Calculated properties

SrAsFeCrO6 in R3
functional: PBE
volume of the unit cell (hexagonal axes): 379.5 Å³
number of formula units Z: 3
volume per atom: 12.65 Å³

Ru2PtNi9 in P4/mmm
functional: PBE
cell volume V: 143.0 Å³
number of atoms in the cell: 12

Ti6BSi2 in P-62m
functional: PBE
unit cell volume (9 atoms): 132.3 Å³

W3NiB3 in Cmcm
functional: r²SCAN
conventional cell volume: 287.6 Å³
number of atoms in the cell: 28

vanadium(IV) sulfide in P63/mmc
functional: r2SCAN+rVV10
cell volume V (12 atoms): 209.6 Å³

FeRh5Pt2 in I4/mmm
functional: r²SCAN
unit cell volume (16 atoms): 224.0 Å³

β-tin germanium
functional: SevenNet-l3i5 (machine-learned potential)
unit cell volume: 77.13 Å³
number of atoms in the cell: 4

MgCdZn3S5 in R3m
functional: PBEsol
cell volume (hexagonal axes): 628.3 Å³
number of formula units Z: 3